Calculated properties

crystal  symmetry  method  result
Ac3NbO6Cl3  P21/m  DFT-r2SCAN  energy above the ground-state hull 21 meV per atom; atomization energy per atom 6.15 eV atom⁻¹; ρ 6.98 g/cm³; DFT+SOC formation energy -3.224 eV atom⁻¹
Li6FeCl8  I4/mmm  DFT-HSE06  calculated E_gap 3.93 eV